DFT results

SrPbS2 (R-3m) was studied in PET-OMat-S (machine-learned potential), where its lowest zone-centre optic mode frequency (negative when imaginary) equals 52.75 1/cm.
Sr2LuWO6 (C2/m) (+6.75% shear strain between [100] and [010]) was studied in DFT-PBEsol, where its lowest zone-centre optic mode frequency (negative when imaginary) equals 60.08 1/cm.
Within DFT-PBEsol, InAgCa (No. 139) is found to have a lowest zone-centre optic mode frequency (negative when imaginary) of 53.37 1/cm, a ρab (phonon-limited, 300 K) of 11.18 μΩ cm, a phonon contribution to the c-axis resistivity at 300 K of 83.94 μΩ cm, an EPC constant λ of 0.333 and a mean free path of electrons at 300 K of 13.36 nm.
Within DFT-PBEsol, Mg4IrCu (I422) (at 10 GPa) is found to have a lowest zone-centre optic mode frequency (negative when imaginary) of 130.6 1/cm.
HgZn3STe3 (P3m1) (+0.8% biaxial strain in the (10-10) plane) was studied in GAM, where its lowest zone-centre optic mode frequency (negative when imaginary) equals 23.95 1/cm.
cubic perovskite strontium metasilicate was studied in SG4, where its lowest zone-centre optic mode frequency (negative when imaginary) equals 246.3 1/cm, its average electronic part of the relative permittivity equals 3.988, its n∞ (orientational average) equals 1.997 and its double refraction (ne − no) equals 0.000. Experimentally, SrSiO3 (monoclinic) has a refractive index of 1.637 (at 589 nm, larger of two listed indices).
Pt4PdLa (No. 65) (at the lattice parameters of LaPdNi4) was studied in DFT-PBEsol, where its lowest zone-centre optic mode frequency (negative when imaginary) equals -88.30 1/cm.
Within DFT-PBEsol, Sn2CdSe2Te (No. 156) (biaxial ε∥ = +3%, (0001) plane) is found to have a lowest zone-centre optic mode frequency (negative when imaginary) of 32.84 1/cm.
Cu2BaP4 (No. 70) was studied in DFT-r2SCAN, where its lowest zone-centre optic mode frequency (negative when imaginary) equals 15.31 1/cm.
Within DFT-PBEsol, ZnScLa2 (No. 99) is found to have a lowest zone-centre optic mode frequency (negative when imaginary) of 65.22 1/cm.
Co3Ni (No. 47) was studied in MACE-MPA-0 (machine-learned potential), where its lowest zone-centre optic mode frequency (negative when imaginary) equals 145.0 1/cm.
InLi2CaS4 (No. 121) was studied in PET-MAD-S 1.6 (machine-learned potential), where its lowest zone-centre optic mode frequency (negative when imaginary) equals 105.7 1/cm.
Within rVV10, Nb3VS10 (Pm) is found to have a lowest zone-centre optic mode frequency (negative when imaginary) of -34.25 1/cm.
Ga2Au2ScCa (No. 164) (2 GPa) was studied in PET-OMAD-S (machine-learned potential), where its lowest zone-centre optic mode frequency (negative when imaginary) equals 66.75 1/cm.
Within PET-OMAD-S (machine-learned potential), L10 IrNb is found to have a lowest zone-centre optic mode frequency (negative when imaginary) of 149.3 1/cm.
cubic double perovskite TaScBa2O6 was studied in DFT-PBEsol, where its lowest zone-centre optic mode frequency (negative when imaginary) equals 84.34 1/cm, its average electronic part of the relative permittivity equals 5.009, its n∞ (orientational average) equals 2.238 and its double refraction (ne − no) equals 0.000.